CsMnZr6I14 (cesium manganese zirconium iodide) (Cmce) by r²SCAN+rVV10 -> E_hull 0.0 meV per atom, cohesive energy 3.89 eV per atom, crystal density 5.44 g/cm³, DFT+SOC formation energy -1.123 eV per atom